| crystal | space group | functional | remark | result |
|---|---|---|---|---|
| Sn3Ge5 | R3 | SevenNet-0 (machine-learned potential) | - | unit-cell volume (hexagonal axes) 621.2 Å³; number of formula units Z 3 |
| intermetallic CaLaAuGa | F-43m | HSE06 | - | unit-cell volume 414.9 Å³; number of atoms in the cell 16 |
| LuY7C3N | R3m | BEEF-vdW | - | unit-cell volume (hexagonal axes) 794.4 Å³; number of atoms in the cell 36 |
| cesium beryllium cobalt oxide Cs2BeCoO4 | F-43m | r²SCAN | - | unit-cell volume (Z = 4) 507.5 Å³ |
| PtNiGeO5 | P1 | r2SCAN+U | - | unit-cell volume 354.9 Å³; number of formula units Z 4 |
| Mo2Na8N4SO3 | P1 | r²SCAN | - | unit-cell volume 288.9 Å³; number of atoms in the cell 18 |
| Sc3Si | Pm-3m | r²SCAN | - | unit-cell volume 79.76 Å³; number of atoms in the cell 4 |
| AgGdOSe | I41md | SevenNet-0 (machine-learned potential) | - | unit-cell volume 315.6 Å³; number of atoms in the cell 16 |
| vacancy-ordered double perovskite rubidium hexabromoplatinate | Fm-3m | PBE | - | unit-cell volume (36 atoms) 1242 Å³ |
| lanthanum samarium antimonide LaSmSb | I4/mmm | r²SCAN | - | unit-cell volume (Z = 4) 383.9 Å³ |
| tin zinc antimonide Sn2ZnSb2 | P3m1 | SCAN+rVV10 | - | unit-cell volume (Z = 1) 135.0 Å³ |
| lanthanum rhodium phosphide LaRhP | I41md | r²SCAN | - | unit-cell volume (Z = 4) 246.7 Å³ |
| ordered In0.25Ga0.25Al0.5Sb0.5As0.5 | Cm | HSE06 | - | unit-cell volume (16 atoms) 435.3 Å³ |
| intermetallic WCo5 | Cmmm | PBEsol | - | unit-cell volume (Z = 2) 131.3 Å³ |
| ordered Hf1.5Ti0.5RuPtSb2 | C2 | SevenNet-l3i5 (machine-learned potential) | - | unit-cell volume (24 atoms) 504.5 Å³ |
| GeH4 | I-43m | HSE06+D3 | doubtful: two programs disagree under rev-vdW-DF2 | unit-cell volume (10 atoms) 157.2 Å³; volume per atom 15.72 Å³ |
| NiPS | Pca21 | r²SCAN | - | unit-cell volume 170.9 Å³; number of formula units Z 4 |
| ordered CuSe0.5S0.5 | P21 | PBEsol | - | unit-cell volume (8 atoms) 139.5 Å³ |
| trimolybdenum phosphide (Mo3P) | I-42m | MACE-MPA-0 (machine-learned potential) | - | unit-cell volume 456.6 Å³; number of atoms in the cell 32 |
| ScSb3Se2Te4 | R3m | r2SCAN+rVV10 | - | unit-cell volume (hexagonal axes) 902.0 Å³; number of formula units Z 3 |
| cadmium mercury telluride Cd5HgTe6 | C2/m | PET-MAD-S 1.6 (machine-learned potential) | - | unit-cell volume 710.0 Å³; number of atoms in the cell 24 |
| intermetallic Sm2Mg5Ni2Cd | P4/m | r²SCAN | - | unit-cell volume 425.4 Å³; number of formula units Z 2 |
| potassium lead fluoride K4PbF6 | R-3c | r2SCAN+rVV10 | - | unit-cell volume (hexagonal axes) 1236 Å³; number of atoms in the cell 66 |
| fluorite-type In2Au | - | r²SCAN | - | unit-cell volume (12 atoms) 283.8 Å³ |